First-principles data

- NiAsSe (space group P213), (110) surface, ending in Ni2AsSe over 2 As and, on the other side, ending in 2 Se over Ni2AsSe: r2SCAN mean surface energy γ 0.93 J/m2, average tensile surface stress (τ<sub>11</sub> + τ<sub>22</sub>)/2 1.3 N/m
- Fm-3m Pt(111) on Cmcm Ta3N5(001), fit 2: r2SCAN+rVV10 minimum interfacial distance 2.12 Å, interface dipole potential 1.74 eV
- BaNiSbH<sub>2</sub> (space group P6<sub>3</sub>/mmc): r2SCAN cell volume per atom 17.2 Å^3/atom
- La<sub>3</sub>TaO<sub>7</sub> (001) with a CoPt (100) overlayer: r2SCAN+rVV10 (remark: this method failed a lab check: work of separation) interfacial work of separation 2.01 J/m2